| Compound | Symmetry | Case | Theory | Remark | Result |
|---|---|---|---|---|---|
| Pt₂InGa | Pmmn | - | r2SCAN | - | heat of formation -0.68 eV/atom |
| FeRuS₂ | P4̄m2 | - | r²SCAN+rVV10 | - | Fe 3d electron count per atom (filled states) 6.7; occupied Fe 3d band center relative to the Fermi level -2.93 eV; Ru 4d electron count per atom (filled states) 7.2; occupied Ru 4d band center relative to the Fermi level -3.34 eV; S 3p electron count per atom (filled states) 4.3; occupied S 3p band center relative to the Fermi level -5.41 eV |
| D019 ZrNi₃ | P6₃/mmc | - | r2SCAN | - | vF,rms 0.23 ×10⁶ m/s; density of states at the Fermi level for both spins 0.51 per eV per atom; electron-phonon coupling strength 0.15; λtr 0.18; phonon energy ħω where cumulative λtr(ω) reaches λtr/2 23 meV; energy below which phonons contribute half of the electrical resistivity at 77 K 18 meV |
| Ru₂As₃P | Pm | - | r2SCAN | - | piezoelectric stress coefficient e33 maximized over crystal orientation 0.15 C/m²; max. longitudinal piezo coefficient d 0.5 pC/N; largest shear component of the piezoelectric strain tensor 1.1 pC/N; hydrostatic piezoelectric strain coefficient (magnitude) 0.4 pC/N; highest longitudinal piezoelectric coefficient g 1.9 mV m/N; maximum piezoelectric coupling k² for the thickness mode 0.0 % |
| AgCo₅S₈ | F4̄3m | - | r2SCAN | - | Ag 4d PDOS at EF (states/eV/Ag atom) 0.17; Co 3d PDOS at EF (states/eV/Co atom) 0.35; S 3p PDOS at EF (states/eV/S atom) 0.29 |
| Ge₄RuP₄ | P1 | - | DD-r²SCANH | - | computed band-gap energy 1.67 eV |
| BiSc₃Te₂ | R3̄m | - | r²SCAN with the coupling to phonons | - | electronic heat capacity coefficient γel (r2SCAN functional) 7.78 mJ/(mol K²) |
| Cs₃BP₂ | C2/c | neutral phosphorus vacancy, P-rich growth conditions | r²SCAN+rVV10 | - | defect formation energy without geometry optimisation 4.05 eV; total magnetic moment change ΔM 1 μ_B |
| Ag₂CdSiSe₂S₂ | C2 | small electron polaron | r2SCAN | no self-trapped carrier was found | energy gain of the trapped state over the delocalized state 0.00 eV |
| WPd₃ | I4/mmm | - | PBEsol | - | near-Fermi-level density of states (DOS, window half-width ≈ 0.2 eV) 0.653 states/eV per atom; mean Fermi speed 3.901 10⁵ m/s; direction-averaged ωp 4.638 eV; ħω_p,ab 5.292 eV; c-axis Drude plasma frequency 2.920 eV; direction-averaged ρλ 10.18 10⁻¹⁶ Ω m² |
| LaScGe₂O₇ | C2 | - | r2SCAN | - | phonon free energy at 50 K 70 meV/atom; phonon free energy at 100 K 68 meV/atom; phonon free energy at 200 K 59 meV/atom; phonon free energy at 298 K 42 meV/atom; phonon free energy at 600 K -44 meV/atom; phonon free energy at 1000 K -214 meV/atom |
| Na₂HI | P4/mmm | - | PBEsol | doubtful | CBM effective mass 0.41 mₑ |
| gallium niobate (GaNbO₄) | Cmcm | - | r2SCAN | - | heat of formation -2.43 eV/atom |
| Zn₂TeSe | R3m | - | AMSET without the carriers' screening of phonons (r²SCAN's bands fitted to HSE06's, with spin-orbit coupling) | - | POP share of the total hole scattering rate at 900 K (pure crystal) 93 %; ratio of the maximum p-type power factor along the best axis to the worst-axis power factor at the same carrier concentration (AMSET, 900 K) 4.4; (S²σ)_max for hole doping along the highest-PF axis (AMSET, T = 900 K) 11.4 μW/(cm K²); AMSET electrical conductivity at 900 K for a hole concentration of 10¹⁹ cm⁻³ 28 S/cm; hole mobility at p = 10¹⁹ cm⁻³ and 900 K (AMSET) 17 cm²/Vs |
| HZO (HfZrO₄) | Pc | defect pair of a magnesium-on-hafnium substitution and a tungsten-on-hafnium substitution, ordered arrangement of the alloy atoms | HSE06 | the host may rearrange around Mg_Hf–W_Hf(+3) | total magnetization for charge state q = +3 1 μ_B |
| Ca₂LuTaO₆ | P2₁ | temperature: 300 | Boltzmann equation in PET-MAD, on a structure that the potential relaxed and DFT didn't | - | relative coherence contribution to the lattice thermal conductivity at 300 K (BTE, machine-learned potential) 37.07 %; Γ_4ph/Γ_total of heat-carrying modes (300 K, BTE, ML potential) 8.1 %; phonon mean free path at 50% cumulative lattice thermal conductivity at 300 K (BTE, machine-learning potential) 18.3 nm; aa component of the lattice thermal conductivity tensor at 300 K (phonon Boltzmann equation, ML interatomic potential) 1.82 W/m-K; lattice thermal conductivity along the b axis at 300 K from the Boltzmann transport equation with a machine-learning potential 1.71 W/m-K; κph ∥ c (300 K, BTE, ML potential) 1.56 W/m-K |
| europium aluminum borate (EuAl₃(BO₃)₄) | C2 | T = 300 K | r2SCAN | - | frequency at which the normalised accumulated lattice thermal conductivity for 100 nm crystallites reaches 50% 158 cm⁻¹; frequency at which the normalised accumulated lattice thermal conductivity for 100 nm crystallites reaches 90% 364 cm⁻¹ |
| Mg₂TeS | P3m1 | tellurium vacancy, at the defect's most favorable μ limit | r²SCAN+rVV10 with HSE06 band edges | further charges may be stable | defect formation energy at mid-gap 0.93 eV |
| Ba2CoSi2O7 | P-421m | (101) surface, ending in O (out of SiO3) over Ba, SiO2 (out of SiO3) and Co, from the bulk band edges | r²SCAN+U | - | valence band maximum below the vacuum level 4.68 eV |
| BaMgS₂ | Pmmn | - | r²SCAN+rVV10 | - | CBM effective mass 0.49 mₑ |
| MoCu₆Zn | P4/mmm | - | AM05 | doubtful: it includes the strain energy of another functional's geometry | heat of formation 0.19 eV/atom |
| BaCuAgO₂ | C2/c | - | MACE-MPA-0 (machine-learned potential) | - | cell volume per atom 18.3 Å³/atom |
| monoclinic hafnia | - | defect pair of a sulfur-on-oxygen substitution and a hafnium vacancy | r2SCAN | S_O–v_Hf(0) can rearrange into a lower defect; S_O–v_Hf can rearrange into a lower defect | (0/2−) CTL above the VBM 2.48 eV |
| SrPdCuGa | R3m | - | r2SCAN | - | principal EFG component Vzz at the Sr site -8.00 ×10²¹ V/m²; EFG asymmetry parameter η at the Sr site 0.00; Sr quadrupolar coupling constant CQ (absolute value) 59.0 MHz; frequency of the uppermost Sr NQR line 9.83 MHz; principal EFG component Vzz at the Pd site 10.3 ×10²¹ V/m²; EFG asymmetry parameter η at the Pd site 0.00 |